Calculated properties

BEEF-vdW predicts that NiGaF6 in R-3 (remark: other calculations of this phase find no net moment) has a net magnetic moment of 1.00 μB/formula unit.
PBE predicts that H4Na2Zn in I-42d has a net magnetic moment of 0.00 μB/formula unit.
r²SCAN gives In31N32V in Pm-3m (remark: the magnetic order is undecided) a net magnetic moment of 1.98 μB/formula unit.
r²SCAN gives vacancy-ordered double perovskite Cs2SnBr6 in Fm-3m a net magnetic moment of 0.00 μB/formula unit.
r2SCAN+rVV10 predicts that OTi3Zn in Cmcm has a net magnetic moment of 0.00 μB/formula unit.
r2SCAN+U+rVV10 predicts that TlMn2Cl6 in P-31m has a net magnetic moment of 9.1 μB/formula unit.
LDA predicts that CaFe2Si2 in I4/mmm has a net magnetic moment of 0.00 μB/formula unit.
HSEsol gives O5Sn3Ti in Pmc21 a net magnetic moment of 0.00 μB/formula unit.
B3LYP predicts that θ-Al13Fe4 has a net magnetic moment of 1.22 μB/formula unit.
r²SCAN gives Ce2AuO2 in I4/mmm (remark: the magnetic order is undecided) a net magnetic moment of 2.09 μB/formula unit.
r²SCAN gives CLuNZr in R3m a net magnetic moment of 0.00 μB/formula unit.
r²SCAN predicts that KO2Tb in R-3m (remark: 4f moments left out) has a net magnetic moment of 0.00 μB/formula unit.